formula, symmetry, functional, remark, net magnetic moment [μB/formula unit]
Sb₂CoAlO₆, Pmm2, r²SCAN+rVV10, another spin order may be lower, 4.0
Ruddlesden-Popper Ba₂SnO₄, -, r²SCAN, -, 0.00
lutetium gallium oxide (LuGaO₃), P6₃cm, HSE, -, 0.00
sodium hafnium telluride (NaHf₅Te₁₀), P1̄, r²SCAN+rVV10, -, 0.00
yttrium silver manganese sulfide (Y₃Ag₄MnS₈), C2/m, r²SCAN, -, 4.0
Y2CdO4, Fd-3m, r²SCAN, -, 0.00
sodium iron oxide (Na₅FeO₃), Cmc2₁, r²SCAN, -, 0.00
iron tin germanide (Fe₆SnGe), P4/mmm, GGA-PBEsol, -, 12.63